{"compound": "Mn3SnO8", "space_group": "R-3m, no. 166", "method": "r2SCAN+U", "E above hull [meV atom⁻¹]": 143, "crystal density [g cm⁻³]": 4.79, "SOC-corrected formation energy [eV atom⁻¹]": -1.728}